With HSE06, we obtain for Li incorporated on the Hf site (LiHf) in a-Hf33.33O66.67 (mean of the individual site values) (remark: this method missed its lab check; a learned potential made the glass) a vertical level above valence band (charge -2 to -3) of 3.55 eV and a vertical level below conduction band (charge -2 to -3) of 2.07 eV. With HSE06, we obtain for Bi incorporated on the Nb site (BiNb) in a-Nb28.57O71.43 (mean of the individual site values) (remark: this method missed its lab check; a learned potential made the glass; only 1 of 6 sites gave a value) a vertical level above valence band (charge 0 to +1) of -0.09 eV, a vertical level below conduction band (charge 0 to +1) of 4.43 eV, a vertical level above valence band (charge 0 to -1) of 3.95 eV and a vertical level below conduction band (charge 0 to -1) of 0.30 eV.